| formula | symmetry | theory | result |
|---|---|---|---|
| Mg₂Ti₃O₈ | C2/m | DFT-PBE | unit cell volume 289.7 Å³; number of atoms in the cell 26 |
| rock-salt TaC | Fm-3m | TM | unit cell volume (8 atoms) 88.26 Å³ |
| Li₂AgF₃ | P-3m1 | DFT (LDA) | unit-cell volume 55.28 Å³; number of atoms in the cell 6; volume per atom 9.214 Å³ |
| SiGe | P2₁ | DFT-r2SCAN | conventional cell volume 683.7 Å³; number of formula units Z 16; volume per atom 21.36 Å³ |
| Rb₃MnF₆ | P-1 | PBE+U | cell volume V 193.9 Å³; number of atoms in the cell 10 |
| Ta4SnTe | Pmma | DFT-PBE | unit cell volume (12 atoms) 246.0 Å³; volume per atom 20.50 Å³ |
| Rb2AuAs | Cmcm | r²SCAN+rVV10 | unit-cell volume (Z = 4) 508.5 Å³ |
| Zr₃Ta₂AlC₂ | P3m1 | DFT-PBEsol | unit cell volume (8 atoms) 129.7 Å³ |